DFT results

1. Ga7AlSb8 (space group F-43m), Ga on Al's site, in the growth that favours it most: r2SCAN+rVV10 with HSE06 band edges formation energy with Fermi level in mid gap -0.05 eV